When the point defect Mg_{Y} in xenotime YPO4 (#141) (in the growth that favours it most) is calculated with r²SCAN with HSE06 band edges (remark: further charges may be stable), the E_f(q = 0, EF = E_VBM) is 2.27 eV and the E_f(q = -1, EF = E_VBM) is 3.63 eV. We ran r²SCAN with HSE06 band edges on the point defect v_{O} in Ca2ZnO3 (calcium zinc oxide) (#36) (site 4a at 0 0.37 0.05, in the growth that favours it most) (remark: further charges may be stable) and found that its E_f(q = +2, EF = E_VBM) is -3.39 eV, its E_f(q = +1, EF = E_VBM) is -0.94 eV and its E_f(q = 0, EF = E_VBM) is 1.53 eV. We ran r²SCAN with HSE06 band edges on the point defect Fe_{Ga} in ordered Ga0.25Al0.75As (#215) (in the growth that favours it most) and found that its E_f(q = +2, EF = E_VBM) is 1.92 eV, its E_f(q = +1, EF = E_VBM) is 1.26 eV, its E_f(q = 0, EF = E_VBM) is 1.03 eV, its E_f(q = -1, EF = E_VBM) is 2.08 eV and its E_f(q = -2, EF = E_VBM) is 4.34 eV. When the point defect v_{N} in chalcopyrite CaGeN2 (in equilibrium with the phases into which the crystal would decompose) is calculated with r²SCAN with HSE06 band edges (remark: The perfect crystal gains by a distortion that a defect or a carrier set off in another calculation, so it is probably unstable at 0 K, and these numbers are for the undistorted form), the E_f(q = -3, EF = E_VBM) is 13.20 eV. When the point defect Mn_{Mg} in LiMg2InSe4 (lithium magnesium indium selenide) (#31) (in the growth that favours it most) is calculated with r²SCAN+rVV10 with HSE06 band edges, the E_f(q = -1, EF = E_VBM) is 3.54 eV. When the point defect F_{S} in BeAg2GeS4 (#82) (in the growth that favours it most) is calculated with r²SCAN with HSE06 band edges, the E_f(q = +1, EF = E_VBM) is 0.86 eV, the E_f(q = 0, EF = E_VBM) is 1.92 eV and the E_f(q = -1, EF = E_VBM) is 3.11 eV. When the point defect Sn_{In} in ordered In0.75Al0.25Sb (#121) (site 4d at 0 0.5 0.25, in the growth that favours it most) is calculated with r²SCAN+rVV10 with HSE06 band edges, the E_f(q = +1, EF = E_VBM) is -0.20 eV, the E_f(q = 0, EF = E_VBM) is 0.62 eV and the E_f(q = -1, EF = E_VBM) is 2.12 eV. When the point defect v_{Sb} in Sr2MgBiSb (strontium magnesium bismuth antimonide) (#36) (in the growth that favours it most) is calculated with r²SCAN+rVV10 with HSE06 band edges, the E_f(q = +3, EF = E_VBM) is 0.80 eV, the E_f(q = +2, EF = E_VBM) is 0.54 eV, the E_f(q = +1, EF = E_VBM) is 0.86 eV, the E_f(q = 0, EF = E_VBM) is 1.94 eV and the E_f(q = -1, EF = E_VBM) is 3.41 eV.